Simulation summary

Within r²SCAN, BaSr3Nb4O12 [P4/mmm] is found to have a calculated energy gap of 0.00 eV.